DFT results

tetragonal Mn4Nb5V [P4/mmm] by r2SCAN meta-GGA (remark: metallic, and in good metals electrons carry most of the heat) => bulk-to-shear modulus ratio 2.29, longitudinal sound velocity 6.32 km/s, shear-wave speed cs 3.32 km/s, average sound speed v_avg 3.72 km/s, Debye temperature 453 K, κL,min 1.2 W/mK
La2NiPN [P21/m] by r2SCAN meta-GGA (remark: metallic, and in good metals electrons carry most of the heat) => bulk-to-shear modulus ratio 2.25, longitudinal sound velocity 4.93 km/s, shear-wave speed cs 2.61 km/s, average sound speed v_avg 2.91 km/s, Debye temperature 322 K, κL,min 0.78 W/mK
monoclinic MnNaO4Rb2 [P2_1/m] by r²SCAN+U => bulk-to-shear modulus ratio 2.23, longitudinal sound velocity 3.86 km/s, shear-wave speed cs 2.05 km/s, average sound speed v_avg 2.29 km/s, Debye temperature 263 K, κL,min 0.66 W/mK
hexagonal Cs2O12TeW3 [P6_3] by r2SCAN meta-GGA => bulk-to-shear modulus ratio 1.92, longitudinal sound velocity 3.86 km/s, shear-wave speed cs 2.14 km/s, average sound speed v_avg 2.39 km/s, Debye temperature 281 K, κL,min 0.71 W/mK
HfP2S6 [P42/m] by r2SCAN meta-GGA => bulk-to-shear modulus ratio 1.74, longitudinal sound velocity 3.73 km/s, shear-wave speed cs 2.13 km/s, average sound speed v_avg 2.37 km/s, Debye temperature 243 K, κL,min 0.53 W/mK
Sr2IrGa2 [C2/m] by r2SCAN meta-GGA (remark: metallic, and in good metals electrons carry most of the heat) => bulk-to-shear modulus ratio 2.17, longitudinal sound velocity 3.40 km/s, shear-wave speed cs 1.81 km/s, average sound speed v_avg 2.03 km/s, Debye temperature 205 K, κL,min 0.45 W/mK
cubic BIr4Mg8 [Fd-3m] by r2SCAN meta-GGA (remark: metallic, and in good metals electrons carry most of the heat) => bulk-to-shear modulus ratio 2.54, longitudinal sound velocity 4.50 km/s, shear-wave speed cs 2.29 km/s, average sound speed v_avg 2.56 km/s, Debye temperature 295 K, κL,min 0.76 W/mK
monoclinic Lu2O11Ti4 [C2/c] by r2SCAN meta-GGA => bulk-to-shear modulus ratio 2.42, longitudinal sound velocity 6.59 km/s, shear-wave speed cs 3.40 km/s, average sound speed v_avg 3.81 km/s, Debye temperature 501 K, κL,min 1.5 W/mK